Calculated properties

Within r2SCAN+DMFT at 600 K with a fixed double counting, orthorhombic GdTiO3 is found to have a proportion of states on the magnetic ions at the poorer edge of the DMFT band gap, defined as 0 if the gap is absent or set by a broad band of 84 %. MgMnInO4 (P4122, tetragonal) was studied in r2SCAN+U shifted to the HSE06 gap, where its index of refraction at 589 nm for light polarized perpendicular to the c-axis equals 2.04 and its refractive index along the c axis at 589 nm equals 1.86. Within r2SCAN+rVV10, the (001) surface plane of SnMoO2 (C2/m, monoclinic) (top layer half a layer of Sn, then O) is found to have a mean in-plane tensile surface stress of 6.6 N/m. Y3Se2S (Immm, orthorhombic) was studied in r2SCAN, where its incompressibility equals 87 GPa. Ti2Ni2SiGe (Pmc21, orthorhombic) (SL with (m, n) = (4, 4)) was studied in PET-OMat-S (machine-learned potential), where its G_Hill equals 80.02 GPa, its Hill-averaged Young's modulus equals 205.7 GPa, its Poisson's ratio (Voigt–Reuss–Hill average) equals 0.285, its longitudinal sound velocity v_l (polycrystalline) equals 6.454 km s⁻¹, its transverse wave speed c_T in a polycrystalline solid equals 3.538 km s⁻¹ and its Debye temperature from elastic constants equals 492.1 K. Na5BiTe4 (Immm, orthorhombic) was studied in r2SCAN+rVV10, where its electron effective mass along [100] equals 0.13 m_e, its conduction-band effective mass along b equals 0.36 m_e and its electron effective mass along the c axis equals 28 m_e. Li2ZnSiS2Se2 (C2) was studied in HSE06, where its minimum optical phonon frequency ω_min at the Γ point (imaginary modes negative) equals 88.72 cm-1. Within PBEsol, a (110) film of MgZrZn2 (about 12 Å thick, with Li for the outermost Mg) is found to have an average nearest-neighbor distance of 2.764 angstrom, a distance between the outermost atomic planes of 9.447 angstrom and a distance from a substituted site to the nearest host atom in the film of 2.854 angstrom. Within r2SCAN, LaRuIr2Al4 (R-3m, rhombohedral) is found to have a rigidity modulus of 71.1 GPa, a modulus of elasticity of 181 GPa, a Poisson coefficient of 0.27, a density of 8.76 g/cm³, a K of 126 GPa and an elastic anisotropy index Aᵁ of 0.87. Within HSE06 with spin–orbit coupling, conduction-band electrons in tetragonal CsAgCl2 is found to have a 300 K Seebeck coefficient when doped to 1e+18 carriers per cubic centimeter of -362 μV K⁻¹, a 300 K Seebeck coefficient when doped to 1e+19 carriers per cubic centimeter of -176 μV K⁻¹ and a 300 K Seebeck coefficient when doped to 1e+20 carriers per cubic centimeter of -51 μV K⁻¹. Within HSE06 with spin-orbit coupling, SrSb3 (C2/m, monoclinic) is found to have a bandgap calculated using HSE06 with SOC of 0.00 eV, an E_inv (HSE06, negative for inverted bands) of -0.62 eV and a topological gap (HSE06) of 0.00 eV. MnAuZn3 (Cmcm, orthorhombic) was studied in r2SCAN, where its mean Bader charge on manganese atoms equals 0.74 e, its mean Bader charge on gold atoms equals -1.08 e and its mean Bader charge on zinc atoms equals 0.11 e. the Ir (001)–Sn-terminated orthorhombic perovskite-structured SrSnO3 (010) interface was studied in r2SCAN+rVV10 with HSE06 band edges, where its electron barrier height equals 1.26 eV. Ru5Pb3 (Cmmm, orthorhombic) was studied in PBEsol+SOC, where its net magnetic moment μ equals 0.15 Bohr magnetons per atom. Within PET-OMAD-S (machine-learned potential), the (100) surface plane of MgTl2SiTe4 (I-42m, tetragonal) (4.2 Å thin film) is found to have a surface energy σ of 0.21 J m⁻². The (10-10) surface plane of LiYCu2P2 (P-3m1, trigonal) (13.6 Å thin film) was studied in optB88-vdW, where its average DOS within approximately ±0.2 eV of the Fermi level equals 0.106 states/eV per atom. Within r2SCAN, V15Ru (Pm-3m, cubic) is found to have an EFG V_zz (Ru) of 0.00 ×10²¹ V/m². Within r2SCAN, MgInCr4Se8 (F-43m, cubic) (600 K) is found to have a median free path of the heat carriers of 40 nm, a median v_g (heat carriers) of 2.3 km s⁻¹ and a median τ of heat-carrying phonons of 15 ps. Bi3SbS4O4 (Amm2) was studied in SOGGA, where its cell volume per atom equals 17.9 Å³ per atom. Holes in the valence band of SrYAuTe3 (P21/m, monoclinic) was studied in HSE06 with spin–orbit coupling, where its peak thermoelectric power factor per relaxation time at 300 K equals 3.6 ×10¹⁰ W/(m K² s), its peak thermoelectric power factor per relaxation time at 600 K equals 9.9 ×10¹⁰ W/(m K² s) and its peak thermoelectric power factor per relaxation time at 900 K equals 16 ×10¹⁰ W/(m K² s). In the lab, ZnSnAs2 (I-42d) shows a thermal conductivity of 15 W/(m K) (chalcopyrite, 300 K). chalcopyrite zinc tin arsenide (300 K) was studied in r2SCAN+rVV10, where its lattice thermal conductivity κ_L in the a direction equals 18 W/m·K, its lattice thermal conductivity κ_l in the b direction equals 18 W/m·K and its lattice thermal conductivity along the c axis equals 18 W/m·K. CaSc2O4 (001) (Pnma) covered by Cu3Au (110) (Pm-3m) was studied in r2SCAN+rVV10 with HSE06 band edges (remark: this method failed a lab check: a barrier's change between two metals on one substrate), where its electron barrier height equals 1.75 eV and its hole barrier height equals 3.44 eV. Sr2La2CuMnO8 (C2/m, monoclinic) was studied in r2SCAN+U, where its avg. Bader vol. (Sr) equals 16.3 Å^3, its avg. Bader vol. (La) equals 17.6 Å^3, its avg. Bader vol. (Cu) equals 8.2 Å^3, its avg. Bader vol. (Mn) equals 6.6 Å^3 and its avg. Bader vol. (O) equals 12.9 Å^3. Dy2AuAl6Si4 (R-3m, rhombohedral) was studied in r2SCAN, where its ħω_p equals 4.13 eV, its root-mean-square Fermi velocity equals 7.77 ×10⁵ m/s, its ρλ equals 23.3 ×10⁻¹⁶ Ω m², its minimum plasma energy ħω_p equals 1.29 eV, its maximum plasma frequency equals 4.98 eV and its electrical resistivity times electron mean free path (ρ·λ) for transport along the best axis equals 16.1 ×10⁻¹⁶ Ω m².